[r²SCAN + spin-orbit coupling] K₃Al₂(AsO₄)₃ (space group Pna2₁): spin-orbit-induced spin splitting in the valence band = 0.00 meV, conduction-band spin splitting Δc = 0.00 meV
[r²SCAN+rVV10] barium neptunium selenide (Ba₄NpSe₆) (space group R3̄c): dNN(Np–Se) = 2.83 Å, dNN(Ba–Se) = 3.24 Å